Simulation summary

[MS2] C (R-3m), applied [1-100]–[0001] shear of +2.4%: computed energy band gap = 0.00 eV [experiment: unstrained C (diamond): band gap = 5.47 eV (near room temperature)]
[r2SCAN+D4] C4Cl2F6Te (C2/c) (remark: doubtful): harmonic mean of the directional hole effective masses = 3.324 m_0